Task: estimate the PBEsol result for ThMn2Si2 in I4/mmm (remark: not the ground state).
Answer: cell volume V (Z = 2) 160.1 Å³ and volume per atom 16.01 Å³

Task: estimate the r²SCAN result for W₂MoSi in Ama2, no. 40.
Answer: cell volume V (Z = 4) 235.9 Å³

Q: What does PET-MAD-S 1.6 (machine-learned potential) give for ZrRuSb in F-43m?
A: The cell volume V (Z = 4) is 253.3 Å³.

Task: estimate the PBEsol result for RbPtO6Cl in P312.
Answer: cell volume V 130.9 Å³ and number of formula units Z 1

Task: estimate the r²SCAN+rVV10+SOC result for Sc₂Zn₂Sn in Cmmm, no. 65.
Answer: cell volume V (Z = 2) 188.9 Å³

Task: estimate the PBE result for Zn₅Pb in R32, no. 155.
Answer: cell volume V (hexagonal axes) 353.7 Å³ and number of formula units Z 3

Q: What does HSE06+D3 give for LiAg₂PCl₆ in R3, no. 146?
A: The cell volume V (hexagonal axes) is 993.4 Å³, the number of atoms in the cell is 30 and the volume per atom is 33.11 Å³.

Q: What does r²SCAN+U give for YMoO₃ in R3c, no. 161?
A: The cell volume V (hexagonal axes, 30 atoms) is 390.9 Å³ and the volume per atom is 13.03 Å³.

Q: What does r²SCAN give for Ti₃Rh₄Ga in Pmma, no. 51?
A: The cell volume V is 231.0 Å³ and the number of atoms in the cell is 16.

Task: estimate the PBE+D3(BJ) result for NbSeTe in P6̄m2, no. 187.
Answer: cell volume V 138.9 Å³, number of atoms in the cell 6 and volume per atom 23.15 Å³

Q: What does rev-vdW-DF2 give for Nb₃VSe₁₀ in Pm, no. 6?
A: The cell volume V (Z = 1) is 359.9 Å³.

Task: estimate the r²SCAN result for NaGdS₂ (sodium gadolinium sulfide) in C2/m, no. 12.
Answer: cell volume V 549.4 Å³, number of formula units Z 6 and volume per atom 22.89 Å³

Task: estimate the WC result for BaNaSi₄ in P2/m, no. 10.
Answer: cell volume V 141.3 Å³ and number of atoms in the cell 6

Q: What does r²SCAN give for ZrW₂N₃ in Immm, no. 71?
A: The cell volume V is 130.2 Å³ and the number of atoms in the cell is 12.

Task: estimate the r²SCAN+U result for Zn₃MnS₄ in P3m1, no. 156.
Answer: cell volume V (Z = 1) 161.8 Å³

Task: estimate the HSE06+D3 result for C₂H₆Cl₅TaTe in Cmc2₁, no. 36.
Answer: cell volume V (60 atoms) 1111 Å³

Q: What does LDA give for Al in Fm-3m?
A: The cell volume V (4 atoms) is 63.55 Å³.

Task: estimate the r²SCAN+rVV10 result for CsTmMnTe₃ in Cmcm, no. 63.
Answer: cell volume V (Z = 4) 848.9 Å³

Task: estimate the r²SCAN result for Cu₂CdGeS₂Te₂ in Fmm2, no. 42.
Answer: cell volume V (Z = 4) 767.1 Å³ and volume per atom 23.97 Å³

Q: What does SCAN+rVV10 give for KAlO2 in P63/mmc?
A: The cell volume V is 88.17 Å³ and the number of atoms in the cell is 8.

Task: estimate the PET-OMat-S (machine-learned potential) result for V₂CP MAX phase in P6₃/mmc, no. 194.
Answer: cell volume V (Z = 2) 89.31 Å³

Task: estimate the PBE result for TiVN2 in R-3m.
Answer: cell volume V (hexagonal axes, Z = 3) 110.2 Å³

Task: estimate the r²SCAN result for BaMgPt in Pnma.
Answer: cell volume V 321.7 Å³ and number of formula units Z 4

Q: What does PBEsol give for Mn5Fe2Pd7 in P4/mmm (remark: not the ground state)?
A: The cell volume V (14 atoms) is 198.3 Å³ and the volume per atom is 14.16 Å³.

Q: What does r²SCAN give for Y₄Co₁₉Ir in Imm2, no. 44?
A: The cell volume V (Z = 2) is 673.9 Å³.

Q: What does PBEsol give for gamma-molybdenum monocarbide in P6̄m2, no. 187?
A: The cell volume V is 20.30 Å³ and the number of formula units Z is 1.

Q: What does LDA give for CdS (cadmium sulfide) in P6₃mc, no. 186?
A: The cell volume V is 195.3 Å³, the number of formula units Z is 4 and the volume per atom is 24.42 Å³.

Q: What does r²SCAN+rVV10 give for ScNbIr₂Bi₂ in I4̄2d, no. 122?
A: The cell volume V (Z = 4) is 511.2 Å³.

Q: What does EAM (force field) give for Fe₂Pt in P3̄m1, no. 164?
A: The cell volume V (Z = 2) is 70.71 Å³.

Task: estimate the rev-vdW-DF2 result for Pb₃C₅ in Cm, no. 8.
Answer: cell volume V 298.7 Å³ and number of formula units Z 2

Task: estimate the r²SCAN result for FeCo₃Ni₄ in Immm, no. 71.
Answer: cell volume V (16 atoms) 172.4 Å³

Task: estimate the PBEsol result for rock salt lutetium monotelluride in Fm3̄m, no. 225.
Answer: cell volume V 210.7 Å³, number of atoms in the cell 8 and volume per atom 26.34 Å³